Calculated properties

## LaIrPoO6 (P312)
HSE results
energy of formation: -1.54 eV/atom